Calculated properties

| Compound | Space group | System | Theory | Result |
|---|---|---|---|---|
| HfNb2Au | P4mm | - | r2SCAN | interband ε2 at 3 eV 16; interband ε2 at 5 eV 9.9 |
| Be2Sn2P3Bi | C2, no. 5 | - | HSE06 | E_form -0.12 eV per atom |
| barium indium lead chloride BaIn2PbCl6 | R3, no. 146 | - | PBEsol | ΘD (elastic) 97.92 K |
| Zr-Mo-Al compound Zr2Mo3Al | P6_3/mmc, no. 194 | spin-orbit: if heavy | r2SCAN with the coupling to phonons | γ (r2SCAN, with SOC correction if any) 17.61 mJ/(mol K²) |
| Au2NiGeO4 | P2/m, no. 10 | - | r2SCAN+U | E_above_hull 22 meV atom⁻¹; density 10.26 g/cm^3; energy of formation including the spin-orbit interaction -1.076 eV per atom |
| strontium lead cadmium fluoride SrPb2CdF8 | Pmmm, no. 47 | - | r2SCAN | splitting of the top two valence bands 0.03 eV |
| Sr-Pd-Cd compound SrPdCd2 | Cmcm, no. 63 | - | r2SCAN | mean onsite force constant of the strontium atoms 58 N/m; mean onsite force constant of the palladium atoms 71 N/m; mean onsite force constant of the cadmium atoms 59 N/m |
| Pd-In compound PdIn2 | I4/mcm, no. 140 | - | MACE-MPA-0 (machine-learned potential) | E_form -0.40 eV per atom |